Calculated properties

* ZrHfB4 (P6/mmm, no. 191): DFT-r2SCAN Fermi velocity (RMS average) 9.83 10⁵ m/s
* TlAu3Li6 (P2_1/m, no. 11): DFT-r2SCAN Fermi velocity (RMS average) 5.59 10⁵ m/s, unscreened plasma frequency along a 3.35 eV, plasma frequency along the b axis 4.33 eV, c-axis plasma energy ħω_p 3.07 eV
* VW3 (Fm-3m): DFT-r2SCAN Fermi velocity (RMS average) 8.41 10⁵ m/s
* Ga3CoNb2 (P6_3/mmc, no. 194): DFT-r2SCAN Fermi velocity (RMS average) 2.29 10⁵ m/s, unscreened plasma frequency along a 2.31 eV, plasma frequency along the b axis 2.31 eV, c-axis plasma energy ħω_p 1.45 eV
* ZrRu2Au (P4/mmm): DFT-r2SCAN Fermi velocity (RMS average) 4.84 10⁵ m/s, unscreened plasma frequency along a 5.92 eV, plasma frequency along the b axis 5.92 eV, c-axis plasma energy ħω_p 5.13 eV
* Sn4RhNi (I422, no. 97): DFT-r2SCAN Fermi velocity (RMS average) 7.02 10⁵ m/s
* SnCdCu4 (P6_3mc, no. 186): DFT-r2SCAN Fermi velocity (RMS average) 8.54 10⁵ m/s, unscreened plasma frequency along a 4.94 eV, plasma frequency along the b axis 4.94 eV, c-axis plasma energy ħω_p 6.10 eV
* MgSc2N (P6_3/mmc, no. 194): DFT-r2SCAN Fermi velocity (RMS average) 3.17 10⁵ m/s, unscreened plasma frequency along a 3.18 eV, plasma frequency along the b axis 3.18 eV, c-axis plasma energy ħω_p 0.53 eV